We ran r2SCAN and r2SCAN+rVV10 on tetragonal Ag1 Al1 Se4 Si1 [I4̄, no. 82] and found that its electronic part of the relative permittivity (ε_el) is 5.97, its phonon contribution to the static permittivity is 2.26, its refr. index is 2.44, its n_max − n_min is 0.010, its normal-incidence reflectance below the band gap is 0.176 and its α_e is 26.0 Å³ per formula unit.